ScIrSi3 (I4mm) | DFT (PBE) | conventional cell volume (10 atoms) 163.8 Å³ | volume per atom 16.38 Å³
PrRhNiSnSb (P4/nmm, #129) | DFT (PBEsol) | volume of the conventional unit cell 196.4 Å³ | number of formula units Z 2
Sc4SnN2S (P-6m2, #187) | DFT (r2SCAN) | volume of the conventional unit cell (Z = 1) 125.3 Å³
scheelite-type LuVO4 (I41/a) | hybrid DFT (HSE06) | unit cell volume 274.9 Å³ | number of formula units Z 4 | volume per atom 11.45 Å³
CaMg7Cd24Te32 (Fmm2, #42) | HSEsol | volume of the conventional unit cell 8717 Å³ | number of formula units Z 4
Pb3SnSe4 (P4/mmm) | DFT (LDA) | unit cell volume 215.1 Å³ | number of formula units Z 1
MoPt8 (I4/mmm, #139) | DFT (r2SCAN) | unit cell volume (Z = 2) 275.3 Å³ | volume per atom 15.29 Å³
β-elemental tin | CHGNet 0.3.0 (machine-learned potential) | volume of the conventional unit cell 120.5 Å³ | number of atoms in the cell 4
Ta3VWCr (Imm2, #44) | hybrid DFT (HSE06) | volume of the conventional unit cell (Z = 4) 378.5 Å³ | volume per atom 15.77 Å³
Ru4HfTaSi4 (P4/mmm) | DFT (PBEsol) | cell volume 148.9 Å³ | number of atoms in the cell 10
YHfNi2Al4 (Amm2, #38) | r²SCAN+rVV10 | unit cell volume (16 atoms) 259.7 Å³ | volume per atom 16.23 Å³
Na3NbO8 (I-42m, #121) | DFT (PBEsol) | cell volume V 295.6 Å³ | number of atoms in the cell 24